In6Se7 [P21/m]
functional: PET-OMAD-S (machine-learned potential)
unit-cell volume: 658.0 Å³
number of formula units Z: 2

Al4Mn4Si3 [I4/mmm]
functional: r2SCAN meta-GGA
conventional cell volume (Z = 2): 268.0 Å³
volume per atom: 12.18 Å³

Cl6Rb2V [I4/mmm]
functional: r²SCAN+U+rVV10
cell volume V (18 atoms): 470.3 Å³

MnNi7 [Fm-3m]
functional: r²SCAN+rVV10
volume of the unit cell (Z = 4): 343.0 Å³

Pd2S3Tl [P-3m1]
functional: r²SCAN+rVV10
unit cell volume: 249.1 Å³
number of formula units Z: 2

Al2GaN3 [I4/mmm]
functional: DFT (PBE)
unit cell volume (12 atoms): 107.8 Å³

Br6HfPb [C2/m]
functional: r²SCAN+rVV10
cell volume: 529.9 Å³
number of formula units Z: 2

C12H11NO4 [P-1]
functional: r²SCAN+rVV10
cell volume V (Z = 2): 508.5 Å³

NaCl-type uranium monobismuthide
functional: SevenNet-l3i5 (machine-learned potential)
conventional cell volume (8 atoms): 257.8 Å³

Cr2Mn3 [I4/mmm]
functional: r²SCAN+rVV10
cell volume V: 132.5 Å³
number of formula units Z: 2
volume per atom: 13.25 Å³

CrPt5 [P4/mmm]
functional: DFT (PBEsol)
unit-cell volume (6 atoms): 86.46 Å³
volume per atom: 14.41 Å³

CuNi4Rh4 [I4/mmm]
functional: r2SCAN meta-GGA
unit cell volume: 222.1 Å³
number of formula units Z: 2
volume per atom: 12.34 Å³

rhombohedral elemental mercury
functional: r2SCAN meta-GGA
remark: doubtful: it relaxed to a cell whose proportions differ from the given one's by over 8%
volume of the conventional unit cell (hexagonal axes): 81.57 Å³
number of atoms in the cell: 3

C3CaGa [Pmmm]
functional: r2SCAN meta-GGA
cell volume V: 141.3 Å³
number of atoms in the cell: 10
volume per atom: 14.13 Å³

Li2TiO3 [Pmmn]
functional: HSE06 hybrid DFT
conventional cell volume: 103.1 Å³
number of formula units Z: 2
volume per atom: 8.590 Å³

Nb3Rh4Zn [Pmma]
functional: r2SCAN meta-GGA
volume of the conventional unit cell (16 atoms): 242.1 Å³
volume per atom: 15.13 Å³